DFT results

formula; symmetry; case; method; remark; result; measured
Ge5P6; P21/m; (100) surface; r²SCAN; -; surface formation energy 0.02 J/m^2; -
BaAu₄In₂; I4/mcm, No. 140; -; r²SCAN; -; "lightness in the CIE L*a*b* color space 81; redness (a*) 1; CIE 1976 b* coordinate -1; C* (CIELAB color) 2"; -
BiTaS₄; P2/m, No. 10; -; HSE06+D3(BJ); without LO-TO splitting; highest Γ-point phonon frequency 366 cm^-1; -
Hf5Si3; I4/mcm; -; r²SCAN; -; "density 11.11 g/cc; energy of cohesion 6.47 eV atom⁻¹; electronic density of states at the Fermi level N(E_F) 0.95 per eV per atom"; Hf5Si3 (P63/mcm): density 10.837 g/cm³ (X-ray)
BaMg3GeN4; Cm; at 300 K; r²SCAN; -; "κ_lat 6.7 W/mK; isotopically pure lattice thermal conductivity 6.9 W/mK; κ_ph with boundary scattering for 100 nm grains 4.3 W/mK; lattice heat diffusivity 2.9 mm²/s; volumetric specific heat at constant volume 2.32 MJ/(m³ K); heat-capacity-weighted anharmonic linewidth-to-frequency ratio in percent 1.4"; -
YPu4O10; I4/m; -; r²SCAN+U; -; "μ_0M 0.90 T; spin polarisation at the Fermi level 100 %"; -
cubic C(100)/orthorhombic SrH₂(100) interface, coincidence cell 2; -; -; r²SCAN+rVV10; -; minimum atom–atom distance between film and substrate 1.11 angstrom; -
MoTlOCl4; C2; +1.5% biaxial strain in the (100) plane; rVV10; -; lowest zone-centre optic mode frequency (negative when imaginary) 28.51 cm^-1; -
Sc₃S₄; C2/m, No. 12; -; r²SCAN; -; "absorptive part of the interband relative permittivity at 3 eV 2.6; absorptive part of the interband relative permittivity at 5 eV 7.3"; -
stannite-type Cu₂ZnSiTe₄; -; -2.4% isotropic strain within the (100) plane; PET-OMat-S+D3(BJ) (machine-learned potential); -; lowest zone-centre optic mode frequency (negative when imaginary) 41.09 cm^-1; -
PbMgNpO₆; P3̄1c, No. 163; -; r²SCAN; -; "n(Np 5f) per atom summed over filled states 3.6; mean energy of the filled neptunium 5f states measured from the valence band edge -1.65 eV; n(O 2p) per atom summed over filled states 4.7; mean energy of the filled oxygen 2p states measured from the valence band edge -2.56 eV"; -
Sc₂(CN₂)₃; R3̄c, No. 167; Mn incorporated on the Sc sublattice, chemical potential limit: equilibrium with host decomposition phases; r²SCAN with HSE06 band edges; -; "E_form at the VBM (q = +1) -0.41 eV; E_form at the VBM (q = -1) 3.20 eV"; -